{"compound": "K2CoMnF7", "space_group": "#74", "method": "r²SCAN", "remark": "another spin order may be lower", "magnetic moment [μB/formula unit]": 1.00}
{"compound": "TaO(AsO4)", "space_group": "P212121", "method": "r²SCAN", "magnetic moment [μB/formula unit]": 0.00}
{"compound": "Sc5NiN6", "space_group": "P-3m1", "method": "GGA-PBE", "remark": "another spin order may be lower", "magnetic moment [μB/formula unit]": 1.00}
{"compound": "Ge2I3Cl", "space_group": "#156", "method": "r²SCAN+D4", "magnetic moment [μB/formula unit]": 0.00}
{"compound": "Th2SnS5", "space_group": "#62", "method": "r²SCAN", "magnetic moment [μB/formula unit]": 0.00}
{"compound": "Mg2Ni12P7", "space_group": "#174", "method": "r²SCAN", "magnetic moment [μB/formula unit]": 0.00}
{"compound": "MgCrF6", "space_group": "R-3", "method": "r²SCAN", "magnetic moment [μB/formula unit]": 2.0}
{"compound": "Ba16CuZn3Ga4N16", "space_group": "#2", "method": "optB86b-vdW", "magnetic moment [μB/formula unit]": 0.00}
{"compound": "VPtS2Se2", "space_group": "#156", "method": "LDA", "remark": "another spin order may be lower", "magnetic moment [μB/formula unit]": 1.13}
{"compound": "4H-SnS2", "space_group": "#186", "method": "HSE06+D3", "magnetic moment [μB/formula unit]": 0.00}
{"compound": "AgAuI2", "space_group": "#12", "method": "r²SCAN+rVV10", "magnetic moment [μB/formula unit]": 0.00}
{"compound": "Mn3IrSi", "space_group": "#198", "method": "GAM", "magnetic moment [μB/formula unit]": 9.63}
{"compound": "Ag2NiSiO4", "space_group": "#7", "method": "r²SCAN", "remark": "another spin order may be lower", "magnetic moment [μB/formula unit]": 2.0}
{"compound": "NaPdGe", "space_group": "#198", "method": "r²SCAN", "magnetic moment [μB/formula unit]": 0.00}
{"compound": "Pt2AlCrO8", "space_group": "#71", "method": "r²SCAN", "magnetic moment [μB/formula unit]": 1.21}
{"compound": "CoBi2CrO6", "space_group": "P-1", "method": "PBE+U", "remark": "another spin order may be lower", "magnetic moment [μB/formula unit]": 4.0}
{"compound": "GdTiNbO6", "space_group": "Pna21", "method": "r²SCAN", "remark": "the magnetic order is undecided", "magnetic moment [μB/formula unit]": 0.00}
{"compound": "ReSn3S6Se2", "space_group": "#6", "method": "HSE", "remark": "another spin order may be lower", "magnetic moment [μB/formula unit]": 1.54}
{"compound": "HfNb5", "space_group": "Cmmm", "method": "r²SCAN", "magnetic moment [μB/formula unit]": 0.00}
{"compound": "Na3GdAu2In6", "space_group": "P63/mmc", "method": "PBE+U", "remark": "another spin order may be lower", "magnetic moment [μB/formula unit]": 7.72}
{"compound": "Rb4RuO4", "space_group": "#12", "method": "r²SCAN", "remark": "the magnetic order is undecided", "magnetic moment [μB/formula unit]": 0.00}
{"compound": "MnV2N3", "space_group": "R-3m", "method": "GGA-PBE", "magnetic moment [μB/formula unit]": 1.70}
{"compound": "Sm2Al6H", "space_group": "Amm2", "method": "r²SCAN", "remark": "4f moments left out", "magnetic moment [μB/formula unit]": 0.00}
{"compound": "Tl7Se", "space_group": "P4/mmm", "method": "r²SCAN", "magnetic moment [μB/formula unit]": 0.00}
{"compound": "Cu2SbBr6", "space_group": "#12", "method": "r²SCAN+rVV10", "magnetic moment [μB/formula unit]": 1.00}
{"compound": "antiperovskite Ca3SnO", "method": "r²SCAN", "magnetic moment [μB/formula unit]": 0.00}
{"compound": "MoCu3Co2", "space_group": "#187", "method": "PBEsol+SOC", "remark": "another spin order may be lower", "magnetic moment [μB/formula unit]": 3.33}
{"compound": "LaF3", "space_group": "P63/mmc", "method": "r²SCAN", "magnetic moment [μB/formula unit]": 0.00}
{"compound": "CuIn2AsS2", "space_group": "#119", "method": "r²SCAN", "magnetic moment [μB/formula unit]": 0.00}
{"compound": "Fe7Co", "space_group": "#123", "method": "r²SCAN+rVV10", "magnetic moment [μB/formula unit]": 20.12}
{"compound": "ScF", "space_group": "#166", "method": "r²SCAN", "magnetic moment [μB/formula unit]": 0.00}
{"compound": "Mn5CuSe6", "space_group": "R-3", "method": "PW91", "remark": "not the ground state", "magnetic moment [μB/formula unit]": 20.91}